Simulation summary

CuGeP2 [I-42d] by HSE12 => cell volume V 299.0 Å³, number of atoms in the cell 16
Na2HfS3 [C2/m] by r2SCAN => cell volume V (24 atoms) 497.8 Å³
Ga2PAs [P3m1] by PBE => cell volume V (4 atoms) 90.39 Å³
NaGaSe2 [I-42d] by r2SCAN+rVV10 => cell volume V 412.3 Å³, number of formula units Z 4, volume per atom 25.77 Å³
Na4Mn2O5 [Fddd] by r2SCAN+U => cell volume V (88 atoms) 1051 Å³
Bi3O2Se3 [I4/mmm] by r2SCAN+D4 => cell volume V (Z = 4) 724.5 Å³
NaGe3P3 [Pmc21] by HSE06 => cell volume V 320.3 Å³, number of formula units Z 2
Nb2MoO8 [Cmm2] by r2SCAN => cell volume V 308.0 Å³, number of atoms in the cell 22